Computed values

With hybrid DFT (HSE06), we obtain for NbMo2Pt2Al6 (space group Cm) a theoretical electronic band gap of 0.00 eV.

With DFT (r2SCAN), we obtain for Y3Cd4Al2 (space group C2/m) a theoretical electronic band gap of 0.00 eV.

Calculations on Ag1 Ga1 S1 Te1 (space group Cc) with hybrid DFT (HSE06) yield a theoretical electronic band gap of 1.59 eV.

With hybrid DFT (HSE06), we obtain for TiVF6 (space group Fm-3m) a theoretical electronic band gap of 1.36 eV.

Calculations on O1 S3 Sc2 Sr1 (space group Cmc2_1) (+2.25% biaxial strain in the (001) plane, other dimensions held) with optB88-vdW yield a theoretical electronic band gap of 1.22 eV.

Calculations on Pt6GaGe (space group I-42m) (-0.8% biaxial strain in the (001) plane) with PBEsol+SOC yield a theoretical electronic band gap of 0.00 eV.

Calculations on KMnPO3F3 (space group P21/c) with hybrid DFT (HSE06) yield a theoretical electronic band gap of 3.33 eV.

With DSH, we obtain for rhombohedral S (space group R-3) (+0.75% biaxial strain in the (0001) plane) a theoretical electronic band gap of 4.26 eV. In the lab, unstrained S (native sulfur, Fddd) shows a band gap of 2.6 eV (approximate).

With hybrid DFT (HSE06), we obtain for Eu1 Ge2 Na4 S6 (space group C2) a theoretical electronic band gap of 2.52 eV. In experiments on Eu1 Ge2 Na4 S6 (monoclinic), the band gap is 2.15 eV.

With DFT (r2SCAN), we obtain for Ba2Ag6AuZn (space group C2/m) a theoretical electronic band gap of 0.00 eV.

Calculations on the (100) surface of TiRuSi (space group Pnma) (6.0 Å film) with MS0 yield a theoretical electronic band gap of 0.00 eV.

Calculations on F6 Fr2 Li1 Sc1 (space group Fm-3m) with hybrid DFT (HSE06) yield a theoretical electronic band gap of 8.81 eV.